[DFT (r2SCAN)] CeIr2Sn2 [P4/nmm] (remark: the magnetic order is undecided): net moment = 0.00 μB/formula unit
[DFT (r2SCAN)] tetragonal magnesium tin nitride (MgSnN2) [P41212, no. 92]: total spin moment = 0.00 μB per formula unit
[DFT (r2SCAN)] Sr2Os3B5 [C2]: total magnetic moment = 0.00 μB per formula unit
[r²SCAN+rVV10] Ca2BeAs2 [Ibam]: total magnetic moment = 0.00 μB per formula unit
[DFT (r2SCAN)] tetragonal HfNbCu2 [P4mm, no. 99] (remark: the magnetic order is undecided): net moment = 0.07 μB/formula unit
[DFT (r2SCAN)] orthorhombic Sc6TcPd5 [Cmmm, no. 65]: net magnetic moment = 0.00 μB per formula unit
[optPBE-vdW] monoclinic MnPd2 [C2/m, no. 12]: net moment m per formula unit = 0.00 Bohr magnetons
[r²SCAN+U] trigonal InGaUBr6 [P-31c, no. 163]: total spin moment = 2.00 μB/formula unit
[DFT (PBE)] hexagonal Co2AgPd [P-6m2, no. 187] (remark: another spin order may be lower): net magnetic moment = 3.88 μB/formula unit
[LDA+U] tetragonal Cs2NiF5 [P4/mmm, no. 123]: net magnetic moment = 0.00 μB/formula unit
[DFT (r2SCAN)] Li2MnAgP2 [I-42d]: total spin moment = 4.00 μB per formula unit
[DFT (r2SCAN)] monoclinic SrCrSi2O6 [C2/c, no. 15]: net moment = 0.00 μB/formula unit
[vdW-DF-cx] monoclinic CaPbCl4 [C2/m, no. 12]: magnetic moment per formula unit = 0.00 μB
[hybrid DFT (HSE06)] trigonal ReMoSSe3 [P3m1, no. 156] (remark: another spin order may be lower): total spin moment per formula unit = 1.00 μB
[r²SCAN+rVV10] hexagonal CsYO2 [P63/mmc, no. 194]: total spin moment = 0.00 μB/formula unit
[PBE+U] orthorhombic La4FeSb2S10 [Pbcm, no. 57] (remark: in its own antiferromagnetic order): total spin moment = 0.00 μB/formula unit
[r²SCAN+U] AgFeW2O8 [P2/c]: magnetic moment = 0.00 μB per formula unit
[r²SCAN+U] tetragonal KNiO2 [I-42d, no. 122]: total spin moment = 0.00 μB per formula unit
[DFT (r2SCAN)] orthorhombic Mo2TcGe3Si3 [P212121, no. 19]: total magnetic moment = 0.00 μB per formula unit
[PBE+U] cubic Eu6Pd7Al16 [Fm-3m, no. 225] (remark: another spin order may be lower): magnetic moment per formula unit = 44.17 μB
[DFT (r2SCAN)] tetragonal Al12Pb [I4/mmm, no. 139]: total magnetic moment = 0.00 μB per formula unit
[r²SCAN+U] orthorhombic LiV2O5 [Pnma, no. 62]: magnetic moment = 0.00 μB per formula unit
[HSEsol] tetragonal Cs2HgGeTe4 [I-42m, no. 121]: magnetic moment = 0.00 μB/formula unit
[DFT (r2SCAN)] cubic LiAg6In [Fm-3m, no. 225]: net moment = 0.00 μB/formula unit